Formula & Symmetry & Case & Functional & Remark & Result \\
\hline
BaMnAsF & P4/nmm, No. 129 & (101) slab, terminated by As over MnF, from the bulk band edges & r2SCAN & - & surface electron affinity 2.9 eV \\
PbZrS$_{3}$ & Pnma, No. 62 & - & r2SCAN with spin–orbit coupling & - & Seebeck coefficient along a at zero doping and T = 900 K 92 uV/K; intrinsic S$_{bb}$(900 K) -362 uV/K \\
Pd(111)/Y$_{2}$MoO$_{6}$(110) & - & - & r2SCAN+rVV10 with HSE06 band edges & this method failed a lab check: a barrier's change between two metals on one substrate & n-type barrier height 1.32 eV; p-type barrier height 2.01 eV \\
ordered SnSe$_{0.5}$S$_{1.5}$ & R$\bar{3}$m, No. 166 & +1.2% isotropic strain within the (0001) plane & r2SCAN & - & calculated band gap 1.0 eV \\